Calculated properties

When holes in Li3NbO4 (I-43m) is calculated with r²SCAN with spin–orbit coupling (remark: The holes are so heavy that they may hop rather than move in bands, which the calculation assumes), the Seebeck coefficient at 600 K (doping 1e+18 per cm³) is 900 μV/K, the Seebeck coefficient at 600 K (doping 1e+19 per cm³) is 702 μV/K, the Seebeck coefficient at 600 K (doping 1e+20 per cm³) is 504 μV/K and the Seebeck coefficient at 600 K (doping 1e+21 per cm³) is 307 μV/K.